Calculated properties

compound & space group & case & theory & highest power factor over relaxation time (300 K) [×10¹⁰ W/(m K² s)] & highest power factor over relaxation time (600 K) [×10¹⁰ W/(m K² s)] & highest power factor over relaxation time (900 K) [×10¹⁰ W/(m K² s)] \\
\hline
triclinic NaP$_{15}$ & P$\bar{1}$ & electron transport & HSE06 + spin-orbit coupling & 8.1 & 18 & 28 \\